{"compound": "orthorhombic CuCa₂O₃", "space_group": "No. 71", "method": "r²SCAN", "thermal expansion at 300 K (a) [ppm/K]": 19.3, "thermal expansion at 300 K (b) [ppm/K]": 9.1, "thermal expansion at 300 K (c) [ppm/K]": 9.4}
{"compound": "tetragonal ZrGeSb", "space_group": "No. 129", "method": "r²SCAN", "thermal expansion at 300 K (a) [ppm/K]": 12.9, "thermal expansion at 300 K (b) [ppm/K]": 12.9, "thermal expansion at 300 K (c) [ppm/K]": 6.5}